First-principles data

compound; space group; case; functional; remark; result
Rb₆InP₃S₁₄; #15; v_Rb, site 8f at 0.09 0.12 0.09; r2SCAN+rVV10 with HSE06 band edges; further charges may be stable; "(0/-1) acceptor level above the valence band 0.89 eV; (0/-1) acceptor level below the conduction band 2.17 eV"
Ca₃Al₂N₄; #15; v_Ca, site 4e at 0 0.1 0.25; DFT-HSE06; -; "(-1/-2) double acceptor level above the valence band 0.62 eV; (-1/-2) double acceptor level below the conduction band 3.12 eV"
rooseveltite (BiAsO₄); -; W_As; DFT-HSE06; -; "(+1/-1) transition level above the valence band 3.17 eV; (+1/-1) transition level below the conduction band 1.65 eV"
Ba₂VN₃; #64; Ni_V; r2SCAN with HSE06 band edges; -; "(+2/+1) double donor level above the valence band 0.43 eV; (+2/+1) double donor level below the conduction band 1.97 eV; (+1/0) donor level above the valence band 1.54 eV; (+1/0) donor level below the conduction band 0.86 eV; (0/-2) transition level above the valence band 1.69 eV"
La₃Mo₄O₁₆F; #2; F_O, site 2i at 0.45 0.83 0.0; DFT-HSE06; -; "(+1/0) donor level above the valence band 3.90 eV; (+1/0) donor level below the conduction band 1.19 eV; (0/-1) acceptor level above the valence band 4.94 eV; (0/-1) acceptor level below the conduction band 0.15 eV"
Zn₅Se₄S; #160; Hᵢ; DFT-HSE06; -; "(+1/-1) transition level above the valence band 1.67 eV; (+1/-1) transition level below the conduction band 0.78 eV"
Na₂LuMoO₄(PO₄); #73; Hᵢ; DFT-HSE06; -; "(+1/0) donor level above the valence band 4.42 eV; (+1/0) donor level below the conduction band 1.29 eV; (0/-1) acceptor level above the valence band 4.79 eV; (0/-1) acceptor level below the conduction band 0.92 eV"
C₃₂H₂₈F₆N₈O₄Zn; #2; v_F, site 2i at 0.5 1.0 0.66; DD-RSH-CAM; -; "(+1/0) donor level above the valence band 1.94 eV; (+1/0) donor level below the conduction band 5.26 eV; (0/-1) acceptor level above the valence band 5.03 eV; (0/-1) acceptor level below the conduction band 2.17 eV"
Mg₂HgCdSe₄; #121; Hg_Cd; DFT-HSE06; further charges may be stable; "(+2/0) transition level above the valence band 0.10 eV; (+2/0) transition level below the conduction band 1.88 eV"
petedunnite (CaZnSi₂O₆); -; F_O, site 8f at 0.14 0.25 0.68; DFT-HSE06; -; "(+1/-1) transition level above the valence band 5.20 eV; (+1/-1) transition level below the conduction band 0.97 eV"
SrCu₂O₂; #141; Oᵢ; r2SCAN with HSE06 band edges; -; "(-1/-2) double acceptor level above the valence band 2.61 eV; (-1/-2) double acceptor level below the conduction band 0.58 eV"
2H-MoS2; P63/mmc; Cl on S's site next to a vacancy of Mo; DFT-r2SCAN; Cl_S–v_Mo(-3) may not be converged; (-2/-3) triple acceptor level above the valence band 1.08 eV
TaVO₅; #14; vanadium-on-Ta antisite, site 4e at 0.06 0.25 0.36; DFT-HSE06; -; "(0/-1) acceptor level above the valence band 2.08 eV; (0/-1) acceptor level below the conduction band 1.53 eV; (-1/-2) double acceptor level above the valence band 2.85 eV; (-1/-2) double acceptor level below the conduction band 0.75 eV"
Sn2P2Se6; P21/c; N on Se's site, site 4e at 0.29 0.7 0.96; DFT-HSE06; further charges may be stable; "(0/-1) acceptor level above the valence band 0.07 eV; (0/-1) acceptor level below the conduction band 1.64 eV"
Cd₂SnSiAs₄; #82; P_Si; r2SCAN+rVV10 with HSE06 band edges; -; "(+1/0) donor level above the valence band 0.91 eV; (+1/0) donor level below the conduction band 0.00 eV"
Ba2ZnMoO6; Fm-3m; Mo vacancy; r2SCAN with HSE06 band edges; -; "(-2/-6) transition level above the valence band 2.33 eV; (-2/-6) transition level below the conduction band 1.30 eV"
AgInTeSe; #9; N_Te; r2SCAN+rVV10 with HSE06 band edges; -; "(0/-1) acceptor level above the valence band 0.04 eV; (0/-1) acceptor level below the conduction band 0.88 eV"
Li₆NBr₃; #73; C_N, site 8a at 0 0 0; DD-RSH-CAM; -; "(+1/0) donor level above the valence band 2.32 eV; (+1/0) donor level below the conduction band 2.63 eV; (0/-1) acceptor level above the valence band 3.67 eV; (0/-1) acceptor level below the conduction band 1.28 eV"
SrAgAsO₄; #63; Sr_Ag; DFT-HSE06; -; "(+1/0) donor level above the valence band 3.07 eV; (+1/0) donor level below the conduction band 0.06 eV"
Lu₂Ti₄O₁₁; #15; v_Ti, site 8f at 0.03 0.48 0.4; r2SCAN with HSE06 band edges; -; "(+2/+1) double donor level above the valence band 1.19 eV; (+2/+1) double donor level below the conduction band 3.62 eV; (+1/0) donor level above the valence band 1.23 eV; (+1/0) donor level below the conduction band 3.58 eV; (0/-1) acceptor level above the valence band 1.63 eV; (0/-1) acceptor level below the conduction band 3.18 eV"
Mg₂(BO₃)F; #62; F_O, site 4c at 0.03 0.25 0.86; DD-RSH-CAM; -; "(+1/-1) transition level above the valence band 6.79 eV; (+1/-1) transition level below the conduction band 2.48 eV"
chalcopyrite AgAlS₂; #122; Sr_Ag; DFT-HSE06; further charges may be stable; "(+1/0) donor level above the valence band 3.10 eV; (+1/0) donor level below the conduction band 0.06 eV"
monoclinic Ga₂O₃; -; (Zn_Ga–S_O) defect complex; PBE0; "S_O–Zn_Ga(+5) can rearrange into a lower defect; S_O–Zn_Ga(+5) has rearranged away from the named sites; S_O–Zn_Ga(+5) may not be converged; the host may rearrange around S_O–Zn_Ga(+5)"; (+5/+3) transition level above the valence band 1.82 eV
rhombohedral Sb2Te3; R-3m; Zr on Sb's site; DFT-HSE06; -; "(+1/0) donor level above the valence band 0.45 eV; (+1/0) donor level below the conduction band 0.00 eV"
Sb₈Se₃S₉; #2; Seᵢ; r2SCAN+rVV10 with HSE06 band edges; further charges may be stable; "(+4/+2) transition level above the valence band 0.40 eV; (+4/+2) transition level below the conduction band 1.28 eV"
CaZn(CO₃)₂; #148; v_O; r2SCAN with HSE06 band edges; -; "(+2/+1) double donor level above the valence band 2.32 eV; (+2/+1) double donor level below the conduction band 3.86 eV; (+1/0) donor level above the valence band 2.40 eV; (+1/0) donor level below the conduction band 3.78 eV; (0/-1) acceptor level above the valence band 5.02 eV; (0/-1) acceptor level below the conduction band 1.16 eV"
orthorhombic Ca₂Ge; -; Li_Ca, site 4c at 0.15 0.25 0.58; DFT-HSE06; -; "(0/-1) acceptor level above the valence band 0.00 eV; (0/-1) acceptor level below the conduction band 0.74 eV"
Ruddlesden–Popper Sr3Ti2O7; I4/mmm; Li on Sr's site, site 4e at 0 0 0.18; DFT-HSE06; further charges may be stable; "(+2/+1) double donor level above the valence band 1.04 eV; (+2/+1) double donor level below the conduction band 2.42 eV; (+1/-1) transition level above the valence band 1.07 eV; (+1/-1) transition level below the conduction band 2.38 eV"
Aurivillius-phase SrBi₂Ta₂O₉; #36; v_Sr; r2SCAN with HSE06 band edges; further charges may be stable; "(-1/-2) double acceptor level above the valence band 0.92 eV; (-1/-2) double acceptor level below the conduction band 2.83 eV"
α-quartz SiO2; P3221; B on Si's site next to Hf on Si's site; PBE0; the host may rearrange around B_Si–Hf_Si(+1); (+1/0) donor level above the valence band 0.73 eV
MgCd₂S₃; #44; v_S, site 4d at 0 0.16 0.24; DFT-HSE06; -; "(+2/0) transition level above the valence band 1.61 eV; (+2/0) transition level below the conduction band 1.17 eV"
monoclinic HfO2; P21/c; Sr on Hf's site; r2SCAN with HSE06 band edges; further charges may be stable; "(-1/-2) double acceptor level above the valence band 1.39 eV; (-1/-2) double acceptor level below the conduction band 4.29 eV"